Simulation summary

crystal & symmetry & theory & remark & total magnetic moment [μB per formula unit] \\
\hline
Co4 Ge3 Si1 V2 & Amm2 & r²SCAN & another spin order may be lower & 5.94 \\